Cd6InSb (I4/mmm) by HISS → cell volume V 383.0 Å³, number of formula units Z 2
RbBe2F5 (P321) by r²SCAN → cell volume V (Z = 1) 115.0 Å³, volume per atom 14.38 Å³
Ac4O4BrCl3 (I4mm) by MACE-MPA-0+D3(BJ) (machine-learned potential) → cell volume V 500.7 Å³, number of formula units Z 2
Hf2TaSn (Cmcm) by HSE06 → cell volume V (Z = 4) 328.1 Å³
Ag2PbSiO4 (I-4) by r²SCAN → cell volume V 230.7 Å³, number of formula units Z 2, volume per atom 14.42 Å³
KNa2BN2 (I4/mmm) by HSE06 → cell volume V (12 atoms) 183.5 Å³, volume per atom 15.30 Å³
Rb2PdNiH6 (P-3m1) by MACE-MPA-0 (machine-learned potential) → cell volume V 149.2 Å³, number of atoms in the cell 10
Co2Pt8Be (P4/mmm) by r²SCAN → cell volume V 157.2 Å³, number of formula units Z 1
Nb5Mo4 (I4/mmm) by PBEsol → cell volume V 295.8 Å³, number of atoms in the cell 18
Tm15Co16Ni17 (F-43m) by r²SCAN → cell volume V 2784 Å³, number of atoms in the cell 192
Ag2ZnSiSTe3 (Cm) by r²SCAN → cell volume V 438.1 Å³, number of formula units Z 2
Zr2V3Mo2 (R-3m) by HSE06 (remark: doubtful: this method may have relaxed the cell to another structure than the given one) → cell volume V (hexagonal axes, Z = 3) 338.6 Å³
Ti2VRh3As3 (Imm2) by r²SCAN → cell volume V (18 atoms) 298.4 Å³
C15H9Br3N2O2 (P1) by r²SCAN+rVV10 → cell volume V 758.3 Å³, number of atoms in the cell 62
MnTe2 (P-3m1) by LDA (remark: doubtful) → cell volume V 67.28 Å³, number of formula units Z 1
Hg2Br3I (Pmm2) by LDA → cell volume V 195.4 Å³, number of formula units Z 1, volume per atom 32.57 Å³